{"formula": "half-Heusler GeNiZr", "case": "biaxially strained by +1.5% in the (001) plane", "xc": "PBEsol", "minimum optical phonon frequency ω_min at the Γ point (imaginary modes negative) [1/cm]": 203.6, "directionally averaged lattice thermal conductivity κL at 300 K [W/(m K)]": 17.64, "κL perpendicular to c at 300 K [W/(m K)]": 17.31, "c-axis phonon thermal conductivity κph at T = 300 K [W/(m K)]": 18.30, "lattice thermal conductivity (κxx + κyy + κzz)/3 at 300 K with one isotope per element [W/(m K)]": 20.30}
{"formula": "cubic BiNiSe", "sg": "#198", "xc": "r2SCAN", "bulk modulus K [GPa]": 90}
{"formula": "hexagonal C₂SiTi₂V", "sg": "#186", "xc": "r2SCAN", "e-ph resistivity at 300 K (I ∥ ab) [uOhm cm]": 28.49, "c-axis ρe-ph at 300 K [uOhm cm]": 46.93, "electron-phonon coupling parameter": 0.443, "electron mean free path at 300 K [nm]": 5.894}
{"formula": "rhombohedral SeSiY₂", "sg": "#166", "xc": "r2SCAN", "E_f [eV per atom]": -1.53}
{"formula": "triclinic In₂SSe₃Zn", "sg": "#1", "xc": "r2SCAN", "slope of the VB edge energy vs. temperature at T = 300 K in a fixed cell [meV/K]": 0.25, "zero-point renormalization of the valence band maximum at fixed lattice parameters [meV]": 39, "VBM renormalization at 300 K without thermal expansion [meV]": 95}
{"formula": "tetragonal Al₁₁Ti₅", "sg": "#99", "xc": "OFR2", "volume per atom [Å³ per atom]": 15.5}
{"formula": "double perovskite Ba₂NbO₆Sc", "sg": "#225", "xc": "PBEsol", "remark": "without LO-TO splitting", "highest-frequency Γ mode without LO–TO splitting [1/cm]": 789}
{"formula": "CsPaH2Cl8", "sg": "P-1", "xc": "r²SCAN+rVV10", "E_above_hull [meV per atom]": 8, "cohesive energy of the solid [eV per atom]": 3.65, "mass density [g/cm³]": 3.36, "E_form (SOC) [eV per atom]": -1.757}
{"formula": "monoclinic LaO₈RbW₂", "sg": "#12", "case": "at 300 kelvin", "xc": "r2SCAN", "lattice thermal conductivity [W/(m K)]": 2.3, "lattice contribution to thermal conductivity in the isotopically pure limit [W/(m K)]": 2.3, "lattice thermal conductivity of a polycrystal with 100 nm grains [W/(m K)]": 1.8, "thermal diffusivity of the lattice [mm²/s]": 1.1, "heat capacity at constant volume (Cv) [MJ/(m³ K)]": 2.16, "anharmonic phonon linewidth as a percentage of phonon frequency (weighted by heat capacity)": 2.4}
{"formula": "hexagonal Au₂Ca", "sg": "#191", "xc": "r2SCAN", "bare conduction-electron plasma energy Ep [eV]": 5.96, "unscreened plasma energy (minimum over polarisation directions) [eV]": 4.82, "lowest plasmon excitation energy [eV]": 8.30, "−Re(ε)/Im(ε) at a wavelength of 633 nm": 0.63, "percentage of solar radiation absorbed by an opaque slab [%]": 39}
{"formula": "cubic C₆Cs₂N₆OsZn", "sg": "#225", "xc": "r2SCAN", "shear modulus μ [GPa]": 10.1, "elastic modulus [GPa]": 28.9, "Poisson's ratio": 0.43, "mass density [g/cm³]": 3.76, "B [GPa]": 64.2, "Ranganathan–Ostoja-Starzewski anisotropy index": 7.1}
{"formula": "AgAu2Zn4", "sg": "P21/m", "xc": "r2SCAN", "DOS at EF [per eV per atom]": 0.22}